{"formula": "PtTiZr", "sg": "P4/nmm", "xc": "M06-SX", "density of states within about 0.2 eV of the Fermi level [states/eV per atom]": 0.366}
{"formula": "Ta2CN", "sg": "P3m1", "case": "-3% biaxial strain in the (0001) plane", "xc": "DFT-PBEsol", "theoretical band gap [eV]": 0.0}
{"formula": "Rb2PbCl4", "sg": "Pbam", "xc": "r²SCAN+rVV10", "energy above hull [meV/atom]": 18, "cohesive energy [eV/atom]": 3.37, "density [g/cm³]": 3.72, "formation energy with spin-orbit coupling [eV/atom]": -1.892}
{"formula": "CuGa5S8", "sg": "P-42m", "xc": "DFT (r2SCAN)", "electronic permittivity": 6.15, "ionic permittivity": 3.26, "refractive index": 2.48, "birefringence": 0.064, "reflectance below the gap": 0.181, "electronic polarisability [Å³ per formula unit]": 43.5}
{"formula": "Al2RuMn", "sg": "P4/mmm", "xc": "DFT (r2SCAN)", "elastic constant (C11) [GPa]": 260, "elastic constant (C12) [GPa]": 102, "elastic constant (C13) [GPa]": 93.2, "elastic constant (C33) [GPa]": 254, "elastic constant (C44) [GPa]": 123, "elastic constant (C66) [GPa]": 147}
{"formula": "VRb2Se5", "sg": "C2", "xc": "r²SCAN+rVV10", "electron mass (along c) [m_e]": 0.13, "electron mass (along b) [m_e]": 14}
{"formula": "ZnCaOS", "sg": "P63mc", "xc": "DFT (r2SCAN)", "electron mass (in the ab plane) [m_e]": 0.27, "electron mass (along c) [m_e]": 0.37}
{"formula": "GaCo4", "sg": "I4/m", "xc": "DFT (r2SCAN)", "quadrupole coupling size (Ga) [MHz]": 0.337, "highest NQR line (Ga) [MHz]": 0.168}
{"formula": "Al4Ga3Zn", "sg": "Imm2", "xc": "DFT (r2SCAN)", "width of hyperbolic range [eV]": 0.00, "mean interband ε2 from 800 to 2500 nm": 100}
{"formula": "CrN3H9Br3", "sg": "P-1", "xc": "hybrid DFT (HSE06)", "sizes of the largest moments within atomic spheres (Cr) [μB]": 2.61}
{"formula": "NiMgLa2O6", "sg": "R-3", "case": "at a temperature of 300 K", "xc": "r²SCAN+U", "lattice thermal conductivity [W/(m K)]": 3.0, "isotopically pure lattice thermal conductivity [W/(m K)]": 3.0, "lattice thermal conductivity in 100 nm grains [W/(m K)]": 2.7, "lattice thermal diffusivity [mm²/s]": 1.0, "isochoric heat capacity [MJ/(m³ K)]": 2.83, "heat capacity weighted anharmonic linewidth percent of frequency": 2.7}
{"formula": "V4AlS8", "sg": "F-43m", "xc": "r²SCAN+D4", "net moment [μB/atom]": 0.4}
{"formula": "ZnCu14Mn", "sg": "Amm2", "xc": "DFT (r2SCAN)", "net moment [μB/atom]": 0.0}
{"formula": "PdK2As2", "sg": "Cmcm", "case": "hole carriers", "xc": "HSE06+SOC", "Seebeck coefficient at 900 K (doping 1e+18 per cm³) [μV/K]": 755, "Seebeck coefficient at 900 K (doping 1e+19 per cm³) [μV/K]": 563, "Seebeck coefficient at 900 K (doping 1e+20 per cm³) [μV/K]": 364, "Seebeck coefficient at 900 K (doping 1e+21 per cm³) [μV/K]": 164}
{"formula": "MoAl2GaTe6", "sg": "Pnma", "xc": "r²SCAN+rVV10", "largest atomic moment [μB]": 1.04, "magnetisation [T]": 0.00, "lead of parallel spins over the best other order [meV per magnetic atom]": -102}
{"formula": "Rh(001) on HfO2(111) (baddeleyite structure)", "xc": "r²SCAN+rVV10", "remark": "this method failed a lab check: a work of adhesion's change between two substrates", "work of separation [J/m²]": 1.66, "work of adhesion (at most twice the metal's surface energy) [J/m²]": 1.66, "contact angle [degrees]": 117}
{"formula": "PtCoVTa", "sg": "Pmmm", "xc": "DFT (r2SCAN)", "sizes of spin moments (with spin-orbit coupling, V) [μB]": 1.11, "sizes of spin moments (with spin-orbit coupling, Co) [μB]": 1.22}
{"formula": "Sn2Ge2SeSTe2", "sg": "Pm", "xc": "WC", "theoretical smallest direct gap [eV]": 0.350}
{"formula": "AgBa4AsI2", "sg": "P2/m", "xc": "r²SCAN+rVV10", "net spin moment (with spin-orbit coupling) [μB per formula unit]": 1.29}
{"formula": "Ni2RhCr", "sg": "F222", "xc": "DFT (r2SCAN)", "remark": "doubtful", "density of states within about 0.4 eV of the Fermi level [states/eV per atom]": 1.149, "largest spin moment on one atom [μB]": 2.717}
{"formula": "SrBr2", "sg": "Pnma", "case": "holes", "xc": "HSE06+SOC", "Seebeck coefficient at 600 K (doping 1e+18 per cm³) [μV/K]": 736, "Seebeck coefficient at 600 K (doping 1e+19 per cm³) [μV/K]": 538, "Seebeck coefficient at 600 K (doping 1e+20 per cm³) [μV/K]": 342, "Seebeck coefficient at 600 K (doping 1e+21 per cm³) [μV/K]": 156}
{"formula": "Ti3Te2Se2", "sg": "C2/m", "xc": "DFT (r2SCAN)", "sizes of spin moments (with spin-orbit coupling, Ti) [μB]": 0.76, "net spin moment (with spin-orbit coupling) [μB per formula unit]": 0.95}
{"formula": "Immm Sr2PdO3(101) on C2/m Gd3BiO3(001)", "xc": "r²SCAN+rVV10", "work of separation [J/m²]": 2.34, "shortest distance across [Å]": 2.24, "interface dipole [eV]": -1.39}
{"formula": "ordered MoS1.75Te0.25", "sg": "Cm", "case": "neutral tellurium self-interstitial, 24 atoms per supercell", "xc": "HSE06+D3(BJ)", "remark": "doubtful: the cells may differ in a second way, such as a distortion that only some of them made, so their differences needn't come from the stated change", "theoretical widest gap near the Fermi level [eV]": 0.237, "theoretical gap between filled and empty levels [eV]": 0.237}